Calculations on pentabismuth heptaoxide nitrate (P2_1/c, No. 14) with DFT (r2SCAN) yield a ΔE_f of -1.12 eV per atom.

With r²SCAN+SOC, we obtain for ordered Hf0.5Zr0.5RuSn (P-4m2, No. 115) a ΔE_f of -0.37 eV per atom.

Calculations on MgPb2SnS4 (C2/m) with DFT (r2SCAN) yield a ΔE_f of -0.83 eV per atom.

With DFT (r2SCAN), we obtain for Fe6TlGe (P4/mmm, No. 123) a ΔE_f of 0.16 eV per atom.